Computed values

r2SCAN+rVV10 run on hexagonal HgS (mercury(II) sulfide) (space group No. 176) finished: crystallographic density D_x = 6.29 g/cc [experimental value: HgS (red, hexagonal, P3121): density = 8.17 g/cm³ (298 K)]
r²SCAN run on orthorhombic Sc₃As₂Se (space group No. 71) finished: crystallographic density D_x = 4.92 g/cc, energy relative to the most stable decomposition products = -3 meV/atom, density of states at the Fermi energy = 0.30 per eV per atom